## monoclinic Cd₂Sn₂SbP₃ in C2, substitutional niobium on the tin site, in the growth environment that most promotes this defect
r2SCAN+rVV10 with HSE06 band edges results
defect formation energy at the valence band maximum (q = +1): 1.80 eV
defect formation energy at the valence band maximum (q = 0): 2.21 eV
defect formation energy at the valence band maximum (q = -1): 3.26 eV

## orthorhombic MgSiP₂ in Pna2₁, silicon on the phosphorus site, Wyckoff position 4a at (0.1, 0.15, 0.4), chemical potentials most favourable to the defect
r2SCAN with HSE06 band edges results
defect formation energy at the valence band maximum (q = +1): 1.33 eV
defect formation energy at the valence band maximum (q = 0): 1.81 eV
defect formation energy at the valence band maximum (q = -1): 2.99 eV

## Ba2ZnMoO6 in Fm-3m, Mo vacancy, in the growth that favours it most
r2SCAN with HSE06 band edges results
defect formation energy at the valence band maximum (q = +3): 0.97 eV
defect formation energy at the valence band maximum (q = +1): 4.61 eV
defect formation energy at the valence band maximum (q = -1): 8.32 eV
defect formation energy at the valence band maximum (q = -2): 10.36 eV
defect formation energy at the valence band maximum (q = -3): 12.80 eV

## olivine-type Mg₂SnS₄, hydrogen interstitial, in the growth environment that most promotes this defect
r2SCAN with HSE06 band edges results
defect formation energy at the valence band maximum (q = +1): -0.41 eV
defect formation energy at the valence band maximum (q = -1): 4.05 eV
defect formation energy at the valence band maximum (q = -2): 7.60 eV
defect formation energy at the valence band maximum (q = -3): 10.89 eV